Calculated properties

Formula; Space group; Method; Result
CuAlSiSe₄; #23; HSE06+D3; volume of the unit cell (14 atoms) 300.2 Å³
Ba2Sr2LiZn; Amm2; PET-OMat-S (machine-learned potential); unit-cell volume (Z = 2) 536.1 Å³